PBE gives CdZnTe2 in P63mc a cell volume V of 263.2 Å³ and a number of formula units Z of 2.
r2SCAN predicts that NaZn2Ge2 in I4/mmm has a cell volume V (Z = 2) of 188.2 Å³ and a volume per atom of 18.82 Å³.
MACE-MPA-0 (machine-learned potential) gives germanium carbide in P63/mmc a cell volume V of 45.82 Å³ and a number of formula units Z of 2.
r2SCAN predicts that Y2Cu2Te3S in Cm has a cell volume V of 412.4 Å³, a number of formula units Z of 2 and a volume per atom of 25.77 Å³.
optB86b-vdW gives InSbSe in Pm a cell volume V (Z = 2) of 200.0 Å³ and a volume per atom of 33.33 Å³.
HSE06 predicts that BaTa6O16 in Amm2 has a cell volume V (Z = 2) of 601.2 Å³.
r2SCAN gives Na8Mg9Al6SiP16 in P1 a cell volume V of 831.6 Å³ and a number of atoms in the cell of 40.
HSE06 predicts that Ag2CdGeS3Te in Pc has a cell volume V of 406.8 Å³ and a number of atoms in the cell of 16.